Formula	Space group	System	Functional	Result
Li3TaO4	P2/c	electrons	HSE06+SOC	S at carrier concentration 1e+18 cm⁻³ and T = 300 K -710 uV/K; S at carrier concentration 1e+19 cm⁻³ and T = 300 K -512 uV/K; S at carrier concentration 1e+20 cm⁻³ and T = 300 K -314 uV/K; S at carrier concentration 1e+21 cm⁻³ and T = 300 K -126 uV/K
Ag2CuTaTe4	P-42m	n-type conduction	HSE06+SOC	S at carrier concentration 1e+18 cm⁻³ and T = 300 K -582 uV/K; S at carrier concentration 1e+19 cm⁻³ and T = 300 K -385 uV/K; S at carrier concentration 1e+20 cm⁻³ and T = 300 K -198 uV/K; S at carrier concentration 1e+21 cm⁻³ and T = 300 K -73 uV/K
BaGeTeO6	P-31c	n-type conduction	r²SCAN+SOC	S at carrier concentration 1e+18 cm⁻³ and T = 300 K -404 uV/K; S at carrier concentration 1e+19 cm⁻³ and T = 300 K -213 uV/K; S at carrier concentration 1e+20 cm⁻³ and T = 300 K -73 uV/K
Bi2Sb2Te3Se3	R3m	n-type conduction	HSE06+SOC	S at carrier concentration 1e+18 cm⁻³ and T = 300 K -95 uV/K; S at carrier concentration 1e+19 cm⁻³ and T = 300 K -113 uV/K; S at carrier concentration 1e+20 cm⁻³ and T = 300 K -40 uV/K
La2ScRhO6	P21/c	electrons	HSE06+SOC	S at carrier concentration 1e+18 cm⁻³ and T = 300 K -610 uV/K; S at carrier concentration 1e+19 cm⁻³ and T = 300 K -415 uV/K; S at carrier concentration 1e+20 cm⁻³ and T = 300 K -242 uV/K; S at carrier concentration 1e+21 cm⁻³ and T = 300 K -102 uV/K
BaS2	C2/c	n-type conduction	HSE06+SOC	S at carrier concentration 1e+18 cm⁻³ and T = 300 K -675 uV/K; S at carrier concentration 1e+19 cm⁻³ and T = 300 K -477 uV/K; S at carrier concentration 1e+20 cm⁻³ and T = 300 K -284 uV/K; S at carrier concentration 1e+21 cm⁻³ and T = 300 K -104 uV/K
Sr2ZnHfS5	Cmc2_1	p-type carriers	r²SCAN+SOC	S at carrier concentration 1e+18 cm⁻³ and T = 300 K 525 uV/K; S at carrier concentration 1e+19 cm⁻³ and T = 300 K 332 uV/K; S at carrier concentration 1e+20 cm⁻³ and T = 300 K 167 uV/K
Ag3PSe4	Pmn2_1	n-type conduction	HSE06+SOC	S at carrier concentration 1e+18 cm⁻³ and T = 300 K -282 uV/K; S at carrier concentration 1e+19 cm⁻³ and T = 300 K -114 uV/K; S at carrier concentration 1e+20 cm⁻³ and T = 300 K -33 uV/K